DFT results

With DFT-r2SCAN, we obtain for Y8C3NSe4 in #166 a second-order elastic constant C11 of 201 GPa, a second-order elastic constant C12 of 60.0 GPa, a second-order elastic constant C13 of 58.4 GPa, a second-order elastic constant C33 of 203 GPa, a second-order elastic constant C44 of 81.1 GPa and a second-order elastic constant C14 of -12.8 GPa.

With DFT-HSE06, we obtain for In4GaP3Sb2 in #44 a calculated band gap of 0.42 eV.

With DFT-r2SCAN, we obtain for Ta6Rh5Ir in #71 a reflectance trough wavelength of 720 nm and a dip reflectance of 47 %.

Calculations on RaMgCr2O8 in #164 with DFT-r2SCAN yield a Vzz at the Cr nucleus of 1.75 ×10²¹ V/m², a ηQ(Cr) of 0.00, an absolute value of the nuclear quadrupole coupling constant of chromium of 6.36 MHz and a highest Cr NQR frequency of 3.18 MHz.

Calculations on CuCoF4 in #140 with r²SCAN+U yield an average Cu Bader charge of 1.41 e, an average Co Bader charge of 1.59 e and an average F Bader charge of -0.75 e.

With DFT-r2SCAN, we obtain for Hf2Mn3Fe in #166 a second-order elastic constant C11 of 198 GPa, a second-order elastic constant C12 of 55.8 GPa, a second-order elastic constant C13 of 53.3 GPa, a second-order elastic constant C33 of 232 GPa, a second-order elastic constant C44 of 80.7 GPa and a second-order elastic constant C14 of 9.4 GPa.

With DFT-r2SCAN, we obtain for NaCaPt2P2 in #26 a number of 5d electrons per platinum atom in filled states of 9.0, an occupied Pt 5d band center relative to the Fermi level of -3.62 eV, a number of 3p electrons per phosphorus atom in filled states of 4.0 and an occupied P 3p band center relative to the Fermi level of -3.40 eV.

Calculations on Ba3Bi2TeO9 in #165 with r²SCAN+SOC yield a spin-orbit-induced spin splitting in the valence band of 0.00 meV, a k-linear spin-splitting coefficient of the valence band of 0.00 eV Å, a conduction-band spin splitting of 0.00 meV and a spin-splitting parameter α of the conduction band of 0.00 eV Å.